Simulation summary

- Rb2Pt3S4 [Fmmm], S vacancy (V_S), under the most favorable growth conditions for the defect: r²SCAN+rVV10 with HSE06 band edges formation energy with Fermi level in mid gap 1.32 eV
- Sb2SeS2 [C2/m]: HSE06 + spin-orbit coupling undoped conductivity over relaxation time (best conducting, 900 K) 0.0033 ×10¹⁸ per Ω m s, undoped conductivity over relaxation time (second, 900 K) 0.0021 ×10¹⁸ per Ω m s, undoped conductivity over relaxation time (third, 900 K) 0.0010 ×10¹⁸ per Ω m s
- LaCeAsO2 [I4mm]: r²SCAN shifted to the HSE06 gap refractive index at long wavelengths 4.27, electronic permittivity 18.2, refractive index at 589 nm 1.59, birefringence at long wavelengths 1.083, birefringence at 589 nm 0.085, onset of direct absorption at 1 per μm 0.56 eV
- TlPmMgBr6 [P-31c]: r²SCAN+rVV10 hole mass (in the ab plane) 0.95 m_e, hole mass (along c) 0.71 m_e
- a-Ti0.67Hf0.23Si0.1O2: r²SCAN with HSE06's shift (remark: a learned potential made the glass) computed Tauc gap 4.142 eV, refractive index at 633 nm 2.258
- Ca2Rh3Pt2B4 [Fmmm]: rev-vdW-DF2 computed band gap 0.00 eV
- Ba3SrGe2 [Ibam]: r2SCAN electrons per atom (filled shells, Ba 5p) 6.0, band centre from the valence band top (filled shells, Ba 5p) -14.29 eV, electrons per atom (filled shells, Ge 4s) 1.7, band centre from the valence band top (filled shells, Ge 4s) -7.26 eV, electrons per atom (filled shells, Ge 4p) 4.3, band centre from the valence band top (filled shells, Ge 4p) -1.05 eV
- NaAlF4 (010)/In2O3 (110) interface: r²SCAN+rVV10 work of separation 1.13 J/m², shortest distance across 2.21 Å, interface dipole -1.06 eV
- K2VCl4 [I4/mmm]: HSE06 computed band gap 4.00 eV
- CaAg2GeSe4 [I222]: r²SCAN+rVV10 volume 24.4 Å³ per atom
- SiTe2 (0001)/CdSnP2 (101) interface: r²SCAN+rVV10 shortest distance across 2.46 Å, interface dipole 0.338 eV
- NaY13Mg4Zr2Re2Rh18 [P4/mmm]: r2SCAN energy of formation -0.61 eV per atom